Within PBEsol, cubic Y3InC (Pm-3m) is found to have a wavenumber of the lowest-lying optical phonon at the Brillouin zone centre (negative if imaginary) of 101.9 1/cm, a constant-pressure heat capacity at 300 K of 114.95 J/(mol K) and an entropy at 298.15 K of 169.10 J/(mol K). tetragonal Li5Pt2H9 (I4/mcm) was studied in r2SCAN, where its vibrational entropy at 50 K equals 26 J/(mol K), its vibrational entropy at 100 K equals 74 J/(mol K), its vibrational entropy at 200 K equals 166 J/(mol K), its vibrational entropy at 298 K equals 246 J/(mol K), its vibrational entropy at 600 K equals 435 J/(mol K) and its vibrational entropy at 1000 K equals 603 J/(mol K). A (110) film of TaCuZn2 (about 8 Å thick, with Co for the outermost Cu) was studied in PBEsol+DMFT, where its electronic specific heat coefficient Cel/T equals 23.820 mJ/(mol K²). Within r2SCAN, cubic NbMnRuGa (F-43m) is found to have an E_hull of 81 meV/atom, a cohesion energy of 5.03 eV/atom, a density of states at the Fermi level of 0.21 per eV per atom, a γ_bare of 1.96 mJ/(mol K²) and a mass density of 8.93 g/cm3. Within PBEsol, rhombohedral LuTlS2 (R-3m) is found to have an entropy at 298.15 K of 160.96 J/(mol K). orthorhombic Zr3PtN (Cmcm) was studied in r2SCAN, where its E_hull equals 0.0 meV/atom, its cohesion energy equals 6.87 eV/atom, its density of states at the Fermi level equals 0.48 per eV per atom, its γ_bare equals 5.65 mJ/(mol K²), its mass density equals 9.36 g/cm3 and its formation energy with SOC equals -1.358 eV/atom. NdPd2Ge (Pnma) was studied in r2SCAN, where its E_hull equals 0.0 meV/atom, its density of states at the Fermi level equals 0.40 per eV per atom, its γ_bare equals 3.72 mJ/(mol K²) and its mass density equals 9.30 g/cm3. Within r2SCAN+rVV10, monoclinic La6Sb3Te2Se (C2/m) is found to have an E_hull of 14 meV/atom, a cohesion energy of 5.23 eV/atom, a density of states at the Fermi level of 0.41 per eV per atom, a γ_bare of 11.6 mJ/(mol K²), a mass density of 6.36 g/cm3 and a formation energy with SOC of -1.776 eV/atom. Within r2SCAN, Cu3Sn (Cu → Zn substitution at 9 of 30 Cu sites) (remark: it fails the test of stability) is found to have a volume change on formation from the elements of -5.65 %, a formation enthalpy of 0.0330 eV/atom and an energy above the convex hull of competing phases of 0.1076 eV/atom. trigonal Sc3AsS2 (P-3m1) was studied in r2SCAN, where its E_hull equals 13 meV/atom, its cohesion energy equals 5.42 eV/atom, its density of states at the Fermi level equals 0.45 per eV per atom, its γ_bare equals 6.36 mJ/(mol K²) and its mass density equals 4.07 g/cm3. orthorhombic W2Co (Fmmm) was studied in PET-OMAD-S (machine-learned potential), where its wavenumber of the lowest-lying optical phonon at the Brillouin zone centre (negative if imaginary) equals 102.3 1/cm, its average linear thermal expansion coefficient at 300 K equals 6.256 10⁻⁶/K, its Gruneisen gamma at 300 K equals 1.952, its constant-pressure heat capacity at 300 K equals 71.46 J/(mol K) and its entropy at 298.15 K equals 98.61 J/(mol K). Within a learned potential, harmonic, on a structure that the potential relaxed and DFT didn't, tetragonal AgZnGaSe3 (I-42d) is found to have an upper-to-lower edge frequency ratio of the lowest phonon band gap (machine-learning potential, 1 if no gap) of 1.05, a zero-point vibrational energy (ZPVE) from a machine-learning interatomic potential of 27.8 meV/atom and a harmonic lattice entropy at 298 K from ML force field phonons of 229.8 J/(mol K). Within PBEsol+DMFT, the tetragonal NbRh2Al3 (110) surface (P4/mmm) (film 4.2 angstroms in thickness) is found to have an electronic specific heat coefficient Cel/T of 6.834 mJ/(mol K²). monoclinic ScHf2TiP4 (P2/m) was studied in r2SCAN, where its E_hull equals 61 meV/atom, its cohesion energy equals 5.79 eV/atom, its density of states at the Fermi level equals 0.36 per eV per atom, its γ_bare equals 6.80 mJ/(mol K²), its mass density equals 6.80 g/cm3 and its formation energy with SOC equals -1.416 eV/atom. Within r2SCAN, cubic Ti3AlN4 (Pm-3m) is found to have an average linear thermal expansion coefficient at 300 K of 7.479 10⁻⁶/K, a Gruneisen gamma at 300 K of 1.958, a constant-pressure heat capacity at 300 K of 148.88 J/(mol K) and an entropy at 298.15 K of 118.56 J/(mol K). monoclinic BaCuPuTe4 (P21/m) was studied in r2SCAN+rVV10, where its E_hull equals 29 meV/atom, its cohesion energy equals 4.01 eV/atom, its density of states at the Fermi level equals 0.40 per eV per atom, its γ_bare equals 6.65 mJ/(mol K²), its mass density equals 7.30 g/cm3 and its formation energy with SOC equals -1.124 eV/atom. As measured, Mo3Se4 (R-3) has a Sommerfeld coefficient of 44 mJ/(mol K²) for Mo6Se8 (Chevrel, heat capacity). Within PBEsol+DMFT, Chevrel-phase Mo3Se4 is found to have an electronic specific heat coefficient Cel/T of 9.408 mJ/(mol K²). Within r2SCAN, CuGa2 with gold occupying 1 out of 7 copper sites and lead occupying 3 out of 14 gallium sites (remark: it fails the test of stability) is found to have a volume change on formation from the elements of -1.85 %, a formation enthalpy of 0.00253 eV/atom and an energy above the convex hull of competing phases of 0.095 eV/atom. rhombohedral Bi3MnSe6 (R3) was studied in r2SCAN+rVV10, where its E_hull equals 100 meV/atom, its cohesion energy equals 3.16 eV/atom, its density of states at the Fermi level equals 0.32 per eV per atom, its γ_bare equals 7.5 mJ/(mol K²), its mass density equals 6.87 g/cm3 and its formation energy with SOC equals -0.345 eV/atom. Within PBEsol+DMFT, hexagonal PdSn (P63/mmc) is found to have an electronic specific heat coefficient Cel/T of 2.552 mJ/(mol K²). tetragonal InSnMoO6 (P42nm) was studied in r2SCAN+U, where its vibrational entropy at 50 K equals 8.1 J/(mol K), its vibrational entropy at 100 K equals 36.0 J/(mol K), its vibrational entropy at 200 K equals 103.5 J/(mol K), its vibrational entropy at 298 K equals 163.8 J/(mol K), its vibrational entropy at 600 K equals 297.0 J/(mol K) and its vibrational entropy at 1000 K equals 405.9 J/(mol K). Within r2SCAN, tetragonal ScTi2PtN (I4/mcm) is found to have an E_hull of 0.0 meV/atom, a cohesion energy of 6.21 eV/atom, a density of states at the Fermi level of 0.29 per eV per atom, a γ_bare of 3.45 mJ/(mol K²), a mass density of 8.05 g/cm3 and a formation energy with SOC of -1.441 eV/atom. the tetragonal ZrCr2Al4 (101) surface (I4/mmm) (film 3.9 angstroms in thickness) was studied in PBEsol+DMFT, where its electronic specific heat coefficient Cel/T equals 7.686 mJ/(mol K²). cubic Cd3ZnS4 (P-43m) was studied in r2SCAN, where its vibrational entropy at 50 K equals 44.0 J/(mol K), its vibrational entropy at 100 K equals 105.6 J/(mol K), its vibrational entropy at 200 K equals 206.4 J/(mol K), its vibrational entropy at 298 K equals 276.8 J/(mol K), its vibrational entropy at 600 K equals 410.4 J/(mol K) and its vibrational entropy at 1000 K equals 511.2 J/(mol K).